Calculations on amorphous As39S35Ge26 with r2SCAN+rVV10 (remark: a learned potential made the glass; this method failed its lab check; its conductivities tend to be low) yield a κ_AF(300 K) of 0.199 W m⁻¹ K⁻¹ and a thermal diffusivity at 300 K of 0.133 mm²/s.
With r2SCAN+rVV10, we obtain for amorphous C55H45 at 2.090 g/cm³ (remark: a learned potential made the glass; the glass is under strong stress; this method failed its lab check; its conductivities tend to be low) a κ_AF(300 K) of 1.28 W m⁻¹ K⁻¹ and a thermal diffusivity at 300 K of 0.651 mm²/s.
With r2SCAN+rVV10, we obtain for amorphous Si71Mg29 oxide (remark: a learned potential made the glass; this method failed its lab check; its conductivities tend to be low) a κ_AF(300 K) of 0.990 W m⁻¹ K⁻¹ and a thermal diffusivity at 300 K of 0.506 mm²/s.
With r2SCAN+rVV10, we obtain for amorphous SiO2–Al2O3–ZrO2 (76.7 mol% SiO2, 11.1 mol% Al2O3, 12.2 mol% ZrO2) (remark: a learned potential made the glass; this method failed its lab check; its conductivities tend to be low) a κ_AF(300 K) of 0.855 W m⁻¹ K⁻¹ and a thermal diffusivity at 300 K of 0.473 mm²/s.
Calculations on amorphous TiO2–Ta2O5–ZrO2 (58.8 mol% TiO2, 17.6 mol% Ta2O5, 23.5 mol% ZrO2) with r2SCAN+rVV10 (remark: a learned potential made the glass; this method failed its lab check; its conductivities tend to be low) yield a κ_AF(300 K) of 0.899 W m⁻¹ K⁻¹ and a thermal diffusivity at 300 K of 0.363 mm²/s.
Calculations on amorphous SiO2–B2O3–ZrO2 (59.4 mol% SiO2, 14.3 mol% B2O3, 26.3 mol% ZrO2) with r2SCAN+rVV10 (remark: a learned potential made the glass; this method failed its lab check; its conductivities tend to be low) yield a κ_AF(300 K) of 0.695 W m⁻¹ K⁻¹ and a thermal diffusivity at 300 K of 0.375 mm²/s.
With r2SCAN+rVV10, we obtain for amorphous TiO2–Ta2O5–GeO2–Nb2O5 (57.1 mol% TiO2, 14.9 mol% Ta2O5, 23.8 mol% GeO2, 4.2 mol% Nb2O5) (remark: a learned potential made the glass; this method failed its lab check; its conductivities tend to be low) a κ_AF(300 K) of 0.831 W m⁻¹ K⁻¹ and a thermal diffusivity at 300 K of 0.355 mm²/s.
With r2SCAN+rVV10, we obtain for amorphous Al80Ca20 oxynitride with 41% N (remark: a learned potential made the glass; this method failed its lab check; its conductivities tend to be low) a κ_AF(300 K) of 1.28 W m⁻¹ K⁻¹ and a thermal diffusivity at 300 K of 0.557 mm²/s.
Calculations on amorphous Si89H11 at 2.263 g/cm³ with r2SCAN+rVV10 (remark: a learned potential made the glass; this method failed its lab check; its conductivities tend to be low) yield a κ_AF(300 K) of 0.701 W m⁻¹ K⁻¹ and a thermal diffusivity at 300 K of 0.412 mm²/s.
Calculations on amorphous Si0.77Y0.18Ca0.05O0.87N0.66 with r2SCAN+rVV10 (remark: a learned potential made the glass; this method failed its lab check; its conductivities tend to be low) yield a κ_AF(300 K) of 0.875 W m⁻¹ K⁻¹ and a thermal diffusivity at 300 K of 0.443 mm²/s.
Calculations on amorphous Se70As17Sb13 with r2SCAN+rVV10 (remark: a learned potential made the glass; this method failed its lab check; its conductivities tend to be low) yield a κ_AF(300 K) of 0.148 W m⁻¹ K⁻¹ and a thermal diffusivity at 300 K of 0.110 mm²/s.
Calculations on amorphous TiO2–Al2O3–La2O3 (77.3 mol% TiO2, 14.7 mol% Al2O3, 8 mol% La2O3) with r2SCAN+rVV10 (remark: a learned potential made the glass; this method failed its lab check; its conductivities tend to be low) yield a κ_AF(300 K) of 1.10 W m⁻¹ K⁻¹ and a thermal diffusivity at 300 K of 0.433 mm²/s.